{"compound": "Li₂RbTlTe₂", "space_group": "P4mm, No. 99", "method": "DFT (r2SCAN)", "electron band mass [m0]": 0.40}